{"formula": "Hf5Pt3", "sg": "P63/mcm", "case": "neutral Hf vacancy (5-fold site), 32-atom cell, Hf-rich", "xc": "MS-PBEl", "remark": "doubtful: it includes the strain energy of another functional's geometry", "formation energy E_f [eV]": 3.53}
{"formula": "carlfriesite (CaTe3O8)", "xc": "diffusion Monte Carlo on cohesion (with LDA's fixed nodes)", "E_coh (DMC) [eV/atom]": 3.90}
{"formula": "Co2Pt2Ni3", "sg": "Cm", "xc": "PBEsol+DMFT", "maximum long-time d-shell magnetic moment in the paramagnetic phase [Bohr magnetons]": 1.393, "largest equal-time local magnetic moment of any d shell [Bohr magnetons]": 1.827, "QP mass enhancement": 2.795}
{"formula": "LuCaNaH6", "sg": "P-6, no. 174", "case": "-0.5% equibiaxial strain in (0001)", "xc": "r²SCAN+SOC", "strain energy per atom [meV atom⁻¹]": 0.201, "average in-plane stress (tensile positive) [GPa]": -0.604}
{"formula": "OsRb2I2Br4", "sg": "Fmmm, no. 69", "xc": "r²SCAN+rVV10", "average volume per atom [Å^3/atom]": 33.8}
{"formula": "Pt7MnCa2P3", "sg": "I-4m2, no. 119", "xc": "DFT-r2SCAN", "plasma frequency ω_p [eV]": 2.64, "v_F,rms [×10⁵ m/s]": 3.83, "electrical resistivity times electron MFP [×10⁻¹⁶ Ω m²]": 29.9, "minimum plasma energy ħω_p [eV]": 1.34, "max. plasma freq. [eV]": 3.08, "ρλ along the most favorable axis [×10⁻¹⁶ Ω m²]": 21.9}
{"formula": "ordered Ba0.5Ca0.5Pd2", "sg": "F-43m, no. 216", "xc": "DFT-r2SCAN", "V_zz(Ba) [×10²¹ V/m²]": 0.00, "V_zz(Ca) [×10²¹ V/m²]": 0.00}
{"formula": "WMgCa2N4", "sg": "Pmn2_1, no. 31", "xc": "DFT-r2SCAN", "DOS effective mass m_d* of the conduction band [m0]": 2.3, "effective density of states in the conduction band at 300 K [cm^-3]": 8.8e+19, "energy of the next conduction band above the lowest one [eV]": 0.21, "hole eff. mass [m0]": 2.6, "m_h* (DOS) [m0]": 3.2, "effective valence band density of states (300 K) [cm^-3]": 1.4e+20}
{"formula": "Zn4MgLa", "sg": "P6/mmm, no. 191", "xc": "DFT-r2SCAN", "average volume of lanthanum atoms by Bader partitioning [Å³]": 24.6, "average volume of magnesium atoms by Bader partitioning [Å³]": 6.4, "average volume of zinc atoms by Bader partitioning [Å³]": 22.0}
{"formula": "BiZnCa2N", "sg": "P4/mmm, no. 123", "xc": "DFT-r2SCAN", "nearest-neighbour bond length d(Zn–N) [Å]": 2.03, "nearest-neighbour bond length d(Ca–N) [Å]": 2.52, "nearest-neighbour bond length d(Ca–Bi) [Å]": 3.23}
{"formula": "FeK2O3", "sg": "C2/c, no. 15", "xc": "r²SCAN+U", "ΔE_hull [meV atom⁻¹]": 13, "calculated density [g cm⁻³]": 3.30}
{"formula": "WTiP2", "sg": "Imm2, no. 44", "xc": "DFT-r2SCAN", "remark": "metallic, and in good metals electrons carry most of the heat", "B/G": 1.63, "longitudinal acoustic velocity [km s⁻¹]": 6.56, "shear-wave speed c_s [km s⁻¹]": 3.81, "Debye sound velocity v_D [km s⁻¹]": 4.23, "Debye temperature [K]": 514, "minimum phonon thermal conductivity [W/m-K]": 1.3}
{"formula": "RhGdBr6", "sg": "C2, no. 5", "xc": "r²SCAN+rVV10", "ΔE_hull [meV atom⁻¹]": 48, "E_coh [eV/atom]": 3.67, "calculated density [g cm⁻³]": 5.15}
{"formula": "BiZnPt6", "sg": "P4/mmm, no. 123", "xc": "DFT-r2SCAN", "electron occupation of the 5d subshell per platinum atom": 9.0, "normalized first moment of the occupied Pt 5d projected density of states about E_F [eV]": -3.28, "electron occupation of the 3d subshell per zinc atom": 10, "normalized first moment of the occupied Zn 3d projected density of states about E_F [eV]": -7.17, "electron occupation of the 6s subshell per bismuth atom": 1.8, "normalized first moment of the occupied Bi 6s projected density of states about E_F [eV]": -11.30}
{"formula": "Ga7Te10", "sg": "R32, no. 155", "case": "T = 300 K", "xc": "r²SCAN+rVV10", "lattice thermal conductivity along the a axis [W/m-K]": 1.0, "lattice contribution to the b-axis thermal conductivity [W/m-K]": 1.0, "lattice thermal conductivity along the c axis [W/m-K]": 1.6}
{"formula": "SrBa5S2Se4", "sg": "C2/m, no. 12", "xc": "BEEF-vdW", "formation energy per atom [eV/atom]": -2.18}